- WS₂ containing 10^20.5 Nb atoms/cm³, grown at 1100 °C and anion richness 0.8 (0 = anion-poor, 1 = anion-rich): VASP (PBEsol) (remark: an upper limit) log10 of the compensating charge concentration in cm⁻³ 12
- SnSe containing 10^17 Ag atoms/cm³, grown at 300 °C and anion richness 1 (0 = anion-poor, 1 = anion-rich): VASP (PBEsol) (remark: an upper limit) log10 of the compensating charge concentration in cm⁻³ 12
- potassium-doped CuAlO₂ with a dopant concentration of 10^19.4 cm⁻³, annealed at 975 °C after growth at 1100 °C, an anion share of 1, a copper share of 0.5 and a hydrogen partial pressure of 10^−1.5 bar: VASP (PBEsol with hybrid band edges) (remark: hydrogen from H2 or its compound with the anion, whichever gives it the lower chemical potential) log10 of the compensating charge concentration in cm⁻³ 18.33
- 400 °C-grown Si_(1−x)Ge_x:Ga (x = 41%, Ga concentration 10^20 cm⁻³): HSE (25% exact exchange in Si, 33% in Ge) defect energies with mass action (remark: an upper limit) log10 of the compensating charge concentration in cm⁻³ 12
- Cu₂O containing 10^17 K atoms/cm³, grown at 450 °C and anion richness 0.5 (0 = anion-poor, 1 = anion-rich): VASP (PBEsol) (remark: an upper limit) log10 of the compensating charge concentration in cm⁻³ 12
- CuBr containing 10^20.5 Li atoms/cm³, grown at 100 °C and anion richness 1 (0 = anion-poor, 1 = anion-rich): HSE (33% exact exchange) defect energies in mass action (remark: an upper limit) log10 of the compensating charge concentration in cm⁻³ 12
- beryllium-doped 4H-SiC with a doping concentration of 10^18 cm⁻³, grown at 1700 °C and anion share 0.8: VASP (PBEsol with hybrid band edges) log10 of the compensating charge concentration in cm⁻³ 16.69, log₁₀ solid solubility (cm⁻³) 17.70, μ − μ_sat 0.0608 eV
- GaAs containing 10^19.5 Be atoms/cm³, grown at 1000 °C and anion richness 0.4 (0 = anion-poor, 1 = anion-rich): VASP (PBEsol with hybrid band edges) log10 of the compensating charge concentration in cm⁻³ 16.31, μ − μ_sat -0.353 eV